Calculated properties

With DFT-r2SCAN, we obtain for KAg2SiTe4 (I-42m) a magnetic moment per atom of 0.0 μB per atom. With DFT-PBEsol, we obtain for cristobalite-type boron orthophosphate (#82) (+2% biaxial strain in the (100) plane) a calculated band gap of 7.1 eV. Calculations on SrAuSF (Cmme) with r²SCAN+rVV10 yield an E_f of -2.3 eV/atom. Calculations on V5CoB12 (#191) with DFT-r2SCAN yield a ρ of 5.34 g/cm^3, a ΔE vs. competing phases of 39 meV/atom, an atomization energy per atom of 6.33 eV/atom and a D(E_F) of 0.33 per eV per atom.